{"formula": "InAg4Sc5", "sg": "P4/mmm", "xc": "MACE-MPA-0 (machine-learned potential)", "unit-cell volume (Z = 1) [Å³]": 208.5}
{"formula": "AgRb2AsF6", "sg": "Fm-3m", "xc": "MACE-MPA-0 (machine-learned potential)", "volume of the conventional unit cell (40 atoms) [Å³]": 749.0}
{"formula": "MgTiO3", "sg": "R3m", "xc": "r2SCAN meta-GGA", "unit cell volume (hexagonal axes) [Å³]": 176.1, "number of formula units Z": 3}
{"formula": "TaW3Mo4", "sg": "Pmm2", "xc": "r2SCAN meta-GGA", "cell volume V [Å³]": 130.0, "number of formula units Z": 1}
{"formula": "Sn2Pd10TeSe3", "sg": "Amm2", "xc": "rev-vdW-DF2", "unit cell volume [Å³]": 595.9, "number of formula units Z": 2}
{"formula": "InWTi2", "sg": "P4/mmm", "xc": "AM05", "volume of the conventional unit cell [Å³]": 68.58, "number of atoms in the cell": 4}
{"formula": "Be2BrCl3", "sg": "Cm", "xc": "rev-vdW-DF2", "conventional cell volume [Å³]": 275.1, "number of formula units Z": 2}
{"formula": "quartz-type GaPO4", "xc": "HSE06 hybrid DFT", "volume of the conventional unit cell (Z = 3) [Å³]": 239.6}
{"formula": "wolframite-type InVO4", "sg": "P2/c", "xc": "PET-OMat-S (machine-learned potential)", "unit cell volume [Å³]": 138.0, "number of atoms in the cell": 12}
{"formula": "MoTaS4", "sg": "P-6m2", "xc": "DFT-LDA", "volume of the conventional unit cell [Å³]": 105.5, "number of formula units Z": 1}
{"formula": "phase III KNO3", "xc": "DFT-LDA", "remark": "doubtful: it relaxed to a cell whose proportions differ from the given one's by over 8%", "unit cell volume (hexagonal axes, Z = 3) [Å³]": 197.9, "volume per atom [Å³]": 13.19}
{"formula": "YCaB2O6", "sg": "R-3", "xc": "MACE-MPA-0 (machine-learned potential)", "cell volume V (hexagonal axes, 30 atoms) [Å³]": 386.7, "volume per atom [Å³]": 12.89}
{"formula": "GeS", "sg": "P31c", "xc": "optB86b-vdW", "unit-cell volume (Z = 28) [Å³]": 1251}
{"formula": "W3IrB3", "sg": "Cmcm", "xc": "r2SCAN meta-GGA", "conventional cell volume [Å³]": 309.4, "number of atoms in the cell": 28}
{"formula": "AlGa3Sb2As2", "sg": "Fmm2", "xc": "r2SCANh", "cell volume [Å³]": 819.9, "number of atoms in the cell": 32}
{"formula": "W2La2N5H", "sg": "Amm2", "xc": "r2SCAN meta-GGA", "cell volume V [Å³]": 249.6, "number of formula units Z": 2, "volume per atom [Å³]": 12.48}
{"formula": "Al2GaOs", "sg": "P4_2/mnm", "xc": "DFT (PBE)", "unit cell volume [Å³]": 288.8, "number of formula units Z": 4, "volume per atom [Å³]": 18.05}
{"formula": "TlCuPSe3", "sg": "P21/c", "xc": "r2SCAN+rVV10", "unit-cell volume [Å³]": 591.1, "number of formula units Z": 4, "volume per atom [Å³]": 24.63}
{"formula": "CuCPS", "sg": "R3m", "xc": "AM05", "unit cell volume (hexagonal axes, Z = 3) [Å³]": 231.0}
{"formula": "Tl4AsBi3", "sg": "P-43m", "xc": "OFR2", "cell volume [Å³]": 299.9, "number of formula units Z": 1}
{"formula": "AlGaHf6", "sg": "P-6m2", "xc": "MACE-MPA-0 (machine-learned potential)", "conventional cell volume [Å³]": 161.9, "number of formula units Z": 1, "volume per atom [Å³]": 20.24}
{"formula": "Re2Rb4O9", "sg": "P2_1", "xc": "r2SCAN0", "cell volume (30 atoms) [Å³]": 592.8}
{"formula": "In4Al4SnSiTe8", "sg": "P-4", "xc": "r2SCAN+rVV10", "unit cell volume [Å³]": 585.2, "number of formula units Z": 1, "volume per atom [Å³]": 32.51}
{"formula": "SnPb4SSe4", "sg": "I4/m", "xc": "r2SCAN meta-GGA", "unit cell volume [Å³]": 570.4, "number of atoms in the cell": 20, "volume per atom [Å³]": 28.52}